Computed values

compound & space group & case & functional & remark & result \\
\hline
Ba$_{2}$SrAs$_{4}$ & #43 & oxygen replacing arsenic, site 16b at 0.09 0.33 1.0, in the growth that favours it most & r²SCAN+rVV10 with HSE06 band edges & further charges may be stable & formation energy with Fermi level at valence band top (charge +1) 1.29 eV; formation energy with Fermi level at valence band top (charge 0) 2.05 eV; formation energy with Fermi level at valence band top (charge -1) 2.65 eV \\
ScOCl (scandium oxychloride) & #59 & nitrogen replacing oxygen, in the growth that favours it most & r²SCAN+rVV10 with HSE06 band edges & - & formation energy with Fermi level at valence band top (charge +1) 1.37 eV; formation energy with Fermi level at valence band top (charge 0) 2.44 eV; formation energy with Fermi level at valence band top (charge -1) 4.21 eV \\
Ba$_{2}$GeP$_{2}$ & #14 & oxygen replacing phosphorus, site 4e at 0.24 0.6 0.66, in the growth that favours it most & r²SCAN+rVV10 with HSE06 band edges & - & formation energy with Fermi level at valence band top (charge +1) 1.08 eV; formation energy with Fermi level at valence band top (charge -1) 2.08 eV; formation energy with Fermi level at valence band top (charge -2) 3.27 eV; formation energy with Fermi level at valence band top (charge -3) 4.53 eV \\
Zn$_{3}$SeS$_{2}$ & #9 & selenium vacancy defect, in the growth that favours it most & r²SCAN with HSE06 band edges & further charges may be stable & formation energy with Fermi level at valence band top (charge +2) -0.82 eV; formation energy with Fermi level at valence band top (charge +1) 1.13 eV; formation energy with Fermi level at valence band top (charge 0) 2.29 eV; formation energy with Fermi level at valence band top (charge -1) 4.93 eV; formation energy with Fermi level at valence band top (charge -2) 7.42 eV \\
orthorhombic copper cadmium germanium selenide & - & cobalt replacing copper, in the growth that favours it most & r²SCAN with HSE06 band edges & - & formation energy with Fermi level at valence band top (charge +1) 0.07 eV; formation energy with Fermi level at valence band top (charge 0) 0.82 eV \\
SrCaTeSe & R3m & Se vacancy, in the growth that favours it most & r²SCAN+rVV10 with HSE06 band edges & further charges may be stable & formation energy with Fermi level at valence band top (charge +2) -2.13 eV; formation energy with Fermi level at valence band top (charge +1) -1.30 eV; formation energy with Fermi level at valence band top (charge 0) 0.56 eV \\
LiTaO$_{2}$ & #194 & carbon replacing oxygen, in the growth that favours it most & r²SCAN with HSE06 band edges & - & formation energy with Fermi level at valence band top (charge -2) 4.91 eV \\
Si2(CN2)N2 & Aea2 & O on N's site, site 8b at 0.03 0.09 0.06, in equilibrium with the phases into which the crystal would decompose & r²SCAN with HSE06 band edges & - & formation energy with Fermi level at valence band top (charge +1) 0.11 eV; formation energy with Fermi level at valence band top (charge 0) 2.79 eV; formation energy with Fermi level at valence band top (charge -1) 6.61 eV \\
YScO$_{3}$ (yttrium scandate) & #73 & nitrogen replacing oxygen, site 16f at 0.12 0.11 0.16, in the growth that favours it most & r²SCAN with HSE06 band edges & - & formation energy with Fermi level at valence band top (charge +3) -2.30 eV; formation energy with Fermi level at valence band top (charge +2) -1.17 eV; formation energy with Fermi level at valence band top (charge 0) 2.15 eV; formation energy with Fermi level at valence band top (charge -1) 4.57 eV \\
K$_{2}$Au$_{2}$SnS$_{4}$ & #2 & barium replacing gold, site 2i at 0.47 0.28 0.18, in the growth that favours it most & r²SCAN+rVV10 with HSE06 band edges & - & formation energy with Fermi level at valence band top (charge +1) 0.65 eV; formation energy with Fermi level at valence band top (charge -1) 4.68 eV \\
Cd5SeS4 & R3m & N on Se's site, in the growth that favours it most & r²SCAN+rVV10 with HSE06 band edges & further charges may be stable & formation energy with Fermi level at valence band top (charge +1) 3.99 eV; formation energy with Fermi level at valence band top (charge 0) 3.02 eV; formation energy with Fermi level at valence band top (charge -1) 3.58 eV \\
pseudowollastonite-type barium germanate & - & interstitial germanium, in the growth that favours it most & r²SCAN with HSE06 band edges & further charges may be stable & formation energy with Fermi level at valence band top (charge +4) -7.24 eV; formation energy with Fermi level at valence band top (charge +3) -5.28 eV; formation energy with Fermi level at valence band top (charge +2) -4.55 eV; formation energy with Fermi level at valence band top (charge +1) -0.66 eV; formation energy with Fermi level at valence band top (charge 0) 3.29 eV; formation energy with Fermi level at valence band top (charge -1) 7.89 eV \\